Calculated properties

With r²SCAN, we obtain for HoRu2Si2 in I4/mmm a crystallographic density D_x of 8.58 g cm⁻³, an energy relative to competing phases of -168 meV/atom and a DOS(E_F) of 0.42 per eV per atom. With r²SCAN, we obtain for monoclinic Sr2RhHfO6 in #12 a maximum ρλ over the transport axes of 33.1 ×10⁻¹⁶ Ω m² and a current spin polarization of -100 %. Calculations on tetragonal PbSiGe6 in #82 (biaxial ε_∥ = +3%, (001) plane) with PET-OMAD-S (machine-learned potential) yield a min. optical phonon freq. at Γ (imag. as negative) of 54.99 cm^-1. Calculations on orthorhombic CrMnFeNi5 in #71 with GGA-PBEsol (remark: doubtful) yield an average nearest-neighbor distance around Mn (CN = 12) of 2.484 angstrom.